Computed values

amorphous Si74Al18B8 oxynitride with 48% N by r2SCAN+rVV10 (remark: a learned potential made the glass) → density ρ 2.777 g/cc, Young modulus 161.744 GPa, average cation coordination number 3.975, mean nearest-neighbour bond distance 1.708 Å, energy of formation ΔE_f -1.979 eV per atom
CePtCd [P-62m], (0001) surface, ending in Pt2Cd3 over Ce3Pt by r2SCAN → work function 3.88 eV
MgHgSi2P4 [I-4], magnesium-on-mercury antisite, defect formation energy minimized over growth conditions by r2SCAN with HSE06 band edges → midgap formation energy -0.05 eV
CsInBr3 [Fm-3m], (110) facet, d_slab = 8.0 Å by HSE06 → ⟨d_NN⟩ 2.915 Å, z_max − z_min of the slab's atomic positions 7.108 Å, shortest nearest-neighbor distance 2.593 Å
YSc2Sb [Cmcm] by r2SCAN → Curie-Weiss temperature θ_CW 321 K
BaCuAlSi2 [I-4m2], +1.6% uniaxial strain along [001] by PBEsol → lowest q = 0 optical phonon frequency ν_opt (minus sign if imaginary) 39.75 1/cm
FeO3 [C2/m] by r2SCAN+U+rVV10 → average volume per atom 13.5 Å3/atom
Sn(101) contact to monolayer SnS2 by r2SCAN+rVV10 → unrelaxed interfacial cleavage energy 0.477 J m⁻², sheet-to-surface distance 2.615 Å, contact work function 4.344 eV, vacuum level change (sheet-covered minus bare surface) 0.791 eV
C, B migration by the interstitial mechanism, diamond-cubic, charge -1, unpaired electrons: 2 by CCSD(T) embedded in RPA+ (remark: The program warned of lost_moment; The region's orbitals weren't clearly set apart from the rest in both structures, so the two regions may not be alike) → ΔE_m for three-dimensional migration 3.98 eV
BaSr2BiO6 [P2_1/c] by r2SCAN → average volume per atom 17.1 Å3/atom
Ca4SnS5 [I4] by r2SCAN → phonon free energy at 50 K 33 meV per atom, phonon free energy at 100 K 30 meV per atom, phonon free energy at 200 K 14 meV per atom, phonon free energy at 298 K -14 meV per atom, phonon free energy at 600 K -140 meV per atom, phonon free energy at 1000 K -367 meV per atom
Cs2Mo2O5(HAsO4)2·H2O [P-1] by r2SCAN shifted to the HSE06 gap → refractive index in the long-wavelength limit 1.78, optical dielectric constant 3.15, n(589 nm) 1.81, long-wavelength Δn 0.099, Δn at 589 nm 0.109, V-number 32
Mn2Al3Ga3 [Cmm2] by HSE06 (remark: doubtful: it includes the strain energy of another functional's geometry) → heat of formation 0.03 eV per atom
La4Bi2S9 [Pnma], nitrogen-for-sulfur substitution, Wyckoff position 4c at (0.44, 0.25, 0.21), growth conditions giving the defect its lowest formation energy by r2SCAN+rVV10 with HSE06 band edges → E_f(q = +1, E_F = E_VBM) 2.72 eV, E_f(q = -1, E_F = E_VBM) 3.88 eV
Ni4Pt5 [I4/mmm] by r2SCAN → logarithmic derivative of the magnetic moment with respect to volume 0.86, inverse volume compressibility 236 GPa
Y2Pt4AuGa3 [P-4m2] by r2SCAN → real part of the dielectric function at 633 nm -6.7, absorptive part ε_2 of the complex permittivity for 633 nm light 12